trigonal Ag₃LaAs₂ (space group P-3m1, #164) | DFT (r2SCAN) | mean atomic volume: 21.0 A^3/atom
cubic MgCd₃S₄ (space group P-43m, #215) | r2SCAN+rVV10 | hydrostatic pressure coefficient of the energy gap: 48.0 meV/GPa | calculated band gap volume deformation potential: -3.00 eV | calculated derivative of the smallest direct gap with respect to ln V: -3.00 eV | bulk modulus (K): 62.4 GPa
orthorhombic Cs₂AgBaBr₅ (space group Cmc2₁, #36) | r2SCAN+rVV10 shifted to the HSE06 gap | direct absorption onset at α = 1 μm⁻¹: 4.19 eV | calculated onset energy in excess of the band gap Eg: 0.16 eV | direct absorption onset at α = 10 μm⁻¹: 5.97 eV | direct absorption coefficient at 589 nm: 0.00 per μm | η_max of an ideal 0.5 μm thick solar cell (direct transitions only): 0.0 %
ScCuTe2 (space group R-3m) | hybrid DFT (HSE06) | B0: 58 GPa
hexagonal FrN₄ (space group P6/mmm, #191) | hybrid DFT (HSE06) | calculated band gap: 0.00 eV
monoclinic TaNb₂Te₆ (space group Cm, #8) | r2SCAN+rVV10 (remark: metallic, and in good metals electrons carry most of the heat) | ratio of bulk modulus to shear modulus: 1.55 | speed of longitudinal sound waves: 3.11 km/s | shear-wave speed cs: 1.83 km/s | Debye velocity: 2.03 km/s | θ_Debye: 202 K | theoretical minimum κL: 0.42 W/m-K
monoclinic SiO₂ (silica) (space group C2/c, #15), (100) surface plane, SiO-terminated, with O beneath, from the bulk band edges | hybrid DFT (HSE06) | surface electron affinity: 3.45 eV; vs experiment: SiO2 (amorphous): surface electron affinity = 0.9 eV (298 K)
tetragonal BaMg₂PdGa (space group P4/mmm, #123) | DFT (r2SCAN) | abs(CQ) for Pd: 65.4 MHz | highest zero-field quadrupole resonance frequency of the Pd nuclei: 19.6 MHz | electric field gradient Vzz at Ga: -14.8 ×10²¹ V/m² | EFG asymmetry parameter η at the Ga site: 0.00 | abs(CQ) for Ga: 61.2 MHz | highest zero-field quadrupole resonance frequency of the Ga nuclei: 30.6 MHz
cubic VFeBeGa (space group F-43m, #216) | DFT (r2SCAN) | heat of formation: -0.12 eV per atom
monoclinic InAlSe₂ (space group Cc, #9), (010) surface plane, thickness t = 8.7 Å | HISS | surface electron affinity: 3.12 eV
orthorhombic Rb₂CdGeS₄ (space group Pca2₁, #29) | r2SCAN+rVV10 | mean atomic volume: 27.5 A^3/atom
tetragonal Nb₅VSb₂ (space group P-4m2, #115) | DFT (r2SCAN) | number of electrons in occupied 5p states per Sb atom: 3.4 | Sb 5p-band center vs. EF (occupied states): -4.23 eV
AcMgIO6 (space group P312) | DFT (r2SCAN) | electric field gradient Vzz at I: 0.40 ×10²¹ V/m² | EFG asymmetry parameter η at the I site: 0.00 | abs(CQ) for I: 6.59 MHz | highest zero-field quadrupole resonance frequency of the I nuclei: 1.98 MHz | electric field gradient Vzz at O: 14.1 ×10²¹ V/m² | EFG asymmetry parameter η at the O site: 0.08
tetragonal MnRuCuAl₂ (space group I4mm, #107) | DFT (r2SCAN) | B0: 142 GPa
Ge–Te–S glass (24 at.% Ge, 26 at.% Te and 50 at.% S) | r2SCAN+rVV10 (remark: a learned potential made the glass; this method failed its lab check; its conductivities tend to be low) | κAF at 600 K: 0.151 W/m-K
MoRu3Si2 (space group P4/mmm) | TPSS | heat of formation: -0.51 eV per atom